DFT results

RhSi on F-terminated diamond(111) by r²SCAN => γ_int -3.97 J m⁻²
V3Rh on a c-BN(110) substrate by r²SCAN => γ_int 3.57 J m⁻²
Ta2Co on ZnO(10-10) by r²SCAN => γ_int -1.45 J m⁻²
Sb on a Ga2AsP(110) substrate by r²SCAN => γ_int 0.616 J m⁻²